Simulation summary

| compound | symmetry | theory | mean Mo–neighbor distance (10 nearest neighbors) [Å] |
|---|---|---|---|
| ordered Mo0.5W0.5Si2 | Cmmm, #65 | PBE | 2.626 |